DFT results

Stillinger-Weber (force field) gives Cd4ZnTe5 in Imm2 a volume of the conventional unit cell of 655.6 Å³ and a number of atoms in the cell of 20.
r2SCAN gives B4 MgSe a volume of the conventional unit cell of 105.2 Å³ and a number of formula units Z of 2.
r²SCAN+rVV10 gives InAu2YSe5 in P1, #1 a volume of the conventional unit cell (Z = 2) of 481.1 Å³.
r2SCAN predicts that HfZrTaTiO8 in P2 has a volume of the conventional unit cell (12 atoms) of 160.9 Å³ and a volume per atom of 13.41 Å³.
r²SCAN+rVV10 gives Bi2Sn5In2 in C2/m, #12 a volume of the conventional unit cell of 504.0 Å³ and a number of formula units Z of 2.
PBE predicts that NiIrRu in P3m1, #156 has a volume of the conventional unit cell (3 atoms) of 39.81 Å³.
PET-OMat-S (machine-learned potential) predicts that Ag3MgCa4Sr4 in P1, #1 has a volume of the conventional unit cell of 441.8 Å³ and a number of atoms in the cell of 12.
PBE gives NaB2F7 in Pnn2, #34 a volume of the conventional unit cell of 368.6 Å³ and a number of formula units Z of 2.
GFN1-xTB (tight binding) gives Al5P2As2Bi in R3m, #160 a volume of the conventional unit cell (hexagonal axes) of 724.0 Å³ and a number of atoms in the cell of 30.
r2SCAN predicts that PuCuPb2O8 in C2/m, #12 has a volume of the conventional unit cell of 332.9 Å³ and a number of atoms in the cell of 24.
r2SCAN predicts that CaTcF6 in R-3 has a volume of the conventional unit cell (hexagonal axes, 24 atoms) of 437.5 Å³ and a volume per atom of 18.23 Å³.
SCAN+rVV10 predicts that Au2HgSiS3Te in Cm has a volume of the conventional unit cell (Z = 2) of 384.8 Å³ and a volume per atom of 24.05 Å³.
PBEsol predicts that Na2RbAs in Fm-3m, #225 has a volume of the conventional unit cell (Z = 4) of 418.6 Å³.
r²SCAN+D4 gives GaI3 in Cmcm, #63 a volume of the conventional unit cell of 692.6 Å³ and a number of formula units Z of 4.
r²SCAN+rVV10 predicts that ReTi2 in P-3m1, #164 has a volume of the conventional unit cell (3 atoms) of 46.41 Å³ and a volume per atom of 15.47 Å³.
r2SCAN gives Pd6SrAs4 in P-6m2, #187 a volume of the conventional unit cell of 190.1 Å³ and a number of atoms in the cell of 11.
PBEsol predicts that AgNiNb in P6_3/mmc, #194 has a volume of the conventional unit cell (Z = 2) of 87.35 Å³.
r²SCAN+D3(BJ) predicts that Nb2PdSe6 in C2/m, #12 has a volume of the conventional unit cell (18 atoms) of 392.8 Å³.
PBEsol gives Zn2AuTi in P4/mmm, #123 a volume of the conventional unit cell of 60.99 Å³, a number of formula units Z of 1 and a volume per atom of 15.25 Å³.
SevenNet-0 (machine-learned potential) predicts that LaBaBS4 in C2/m, #12 has a volume of the conventional unit cell of 694.9 Å³ and a number of atoms in the cell of 28.
PBEsol gives Pt2GeSi in Pmn21 a volume of the conventional unit cell of 124.2 Å³ and a number of formula units Z of 2.
PBEsol predicts that BiBa2SbO6 in P4/mmm, #123 has a volume of the conventional unit cell of 158.3 Å³ and a number of formula units Z of 1.
r2SCAN gives SrSc2O2 in I4/mmm a volume of the conventional unit cell of 816.4 Å³, a number of atoms in the cell of 40 and a volume per atom of 20.41 Å³.
r2SCAN predicts that La2CuIrO6 in P21/c has a volume of the conventional unit cell (Z = 2) of 251.4 Å³.
r2SCAN gives OsZrNa2O6 in Fm-3m, #225 a volume of the conventional unit cell (Z = 4) of 496.8 Å³.
r2SCAN gives ordered In0.4Ga0.6Sb in R3m, #160 a volume of the conventional unit cell (hexagonal axes) of 941.6 Å³, a number of atoms in the cell of 30 and a volume per atom of 31.39 Å³.
r2SCAN predicts that CmGa15As16 in I-43m has a volume of the conventional unit cell of 1505 Å³, a number of atoms in the cell of 64 and a volume per atom of 23.51 Å³.
PBEsol+D3 gives TlGaPAs in Pmm2 a volume of the conventional unit cell of 97.63 Å³ and a number of atoms in the cell of 4.
LDA predicts that ordered Ta0.5Nb0.5N in P-6, #174 has a volume of the conventional unit cell of 132.6 Å³ and a number of atoms in the cell of 12.
PET-OMat-S (machine-learned potential) predicts that Pb3Se2Te in Immm, #71 has a volume of the conventional unit cell (12 atoms) of 382.1 Å³.
MACE-MPA-0+D3(BJ) (machine-learned potential) gives GaBNAs in P-6m2 a volume of the conventional unit cell (4 atoms) of 59.70 Å³.
PBE+D3(BJ) gives AlIn2P2Sb in P3m1, #156 a volume of the conventional unit cell (Z = 1) of 159.9 Å³.